Simulation summary

Zn4GaPS4 (I-4) / r2SCAN meta-GGA / unit-cell volume: 398.0 Å³ / number of atoms in the cell: 20 / volume per atom: 19.90 Å³
Zr2Au3Ag (P4mm) / PET-OMat-S (machine-learned potential) / unit-cell volume: 114.6 Å³ / number of atoms in the cell: 6